DFT results

SrAgF5 (space group C2/c) | r2SCAN meta-GGA | distance to the next valence band of its spin: 0.06 eV
Ca3MnN3 (space group Cmcm), (001) surface, ending in Ca3MnN3 over Ca3MnN3, from the bulk band edges | r2SCAN meta-GGA | surface electron affinity: 2.70 eV